We ran DFT-PBE on aluminium (Al) and found that its unit cell volume (4 atoms) is 66.04 Å³.

When BiIrZr [F-43m] is calculated with r2SCAN+D4, the unit cell volume (Z = 4) is 265.6 Å³.

When C10H10O2 [P-1] is calculated with r2SCAN+rVV10, the conventional cell volume is 394.2 Å³, the number of formula units Z is 2 and the volume per atom is 8.960 Å³.

When Pb3Se2Te [P-3m1] is calculated with vdW-DF3-opt2, the unit cell volume (6 atoms) is 185.2 Å³ and the volume per atom is 30.86 Å³.

We ran revTPSS on Ru2WZn [Fm-3m] and found that its conventional cell volume (Z = 4) is 223.3 Å³.

We ran vdW-DF-cx on PtSSe3Sn [Pm] and found that its volume of the conventional unit cell (Z = 2) is 273.4 Å³ and its volume per atom is 22.78 Å³.

When cubic perovskite cesium trifluorostannate is calculated with SevenNet-0 (machine-learned potential), the unit cell volume is 110.6 Å³ and the number of atoms in the cell is 5.

We ran PET-OMat-S (machine-learned potential) on LiRhS2 [P-3m1] and found that its cell volume V is 63.52 Å³ and its number of formula units Z is 1.

We ran DFT-r2SCAN on BaLi2SiTe4 [I-42m] and found that its cell volume (16 atoms) is 510.4 Å³.

When potassium lanthanum sulfide (KLaS2) [R-3m] is calculated with r2SCAN+D3(BJ)-ATM, the cell volume V (hexagonal axes, Z = 3) is 344.4 Å³ and the volume per atom is 28.70 Å³.

When NSn [Fm-3m] is calculated with WC, the unit cell volume (Z = 4) is 112.9 Å³.

We ran DFT-r2SCAN on RbSr2Nb3O10 [P4/mmm] and found that its cell volume V is 235.8 Å³, its number of formula units Z is 1 and its volume per atom is 14.74 Å³.